crystal & space group & system & functional & remark & result \\
\hline
Ni$_3$Fe$_4$Mn & C2 & - & r2SCAN & - & theoretical E$_g$ 0.00 eV \\
matteuccite (NaHSO$_4$·H$_2$O) & - & - & r2SCAN & - & theoretical nonpolar reference bandgap 6.33 eV \\
P3N5 & Pnnm & (100) surface & r2SCAN & - & surface energy 1.24 J m⁻² \\
Bi$_2$In$_6$Au & P2/m & - & r2SCAN+rVV10 & - & spectral reflectance R(λ) at 450 nm 68 %; spectral reflectance R(λ) at 550 nm 68 %; spectral reflectance R(λ) at 633 nm 69 %; spectral reflectance R(λ) at 650 nm 69 % \\
ZrS2 & P63mc & Nb on Zr's site, in the growth that favours it most & r2SCAN+rVV10 with HSE06 band edges & - & E$_f$(q = +1, E$_F$ = E$_{VBM}$) -0.30 eV; E$_f$(q = 0, E$_F$ = E$_{VBM}$) 0.70 eV; E$_f$(q = -1, E$_F$ = E$_{VBM}$) 2.27 eV \\
clausthalite (lead selenide) & - & electrons as charge carriers & PBEsol on HSE06 bands with spin–orbit coupling & The mobility isn't shown to be converged with the carriers' mesh of wavevectors; HSE06's gap is hardly wider than PBEsol's, or is narrower, as it can be where PBEsol inverts the bands. The scattering would then be that of the wrong states, so the values are doubtful & effective DOS at 300 K 0.31 ×10¹⁹ per cm³; S (model, 1e18 cm⁻³, 300 K) -310 μV/K; PF_max (model, 300 K) 44 μW/(cm K²); optical permittivity ε$_{opt}$ 21.6; total dielectric constant (electronic + ionic) 185.3; maximum phonon energy 18 meV \\
La$_2$BaSe$_4$ & I-42d & - & r2SCAN+rVV10 & without LO-TO splitting & highest Γ-point phonon frequency 174 1/cm \\
calcite-type ScBO3 & R-3c & Be on B's site & r2SCAN with HSE06 band edges & further charges may be stable & unpaired-electron count n$_{unp}$ at a net charge of 0 1; unpaired-electron count n$_{unp}$ at a net charge of -1 0.00 \\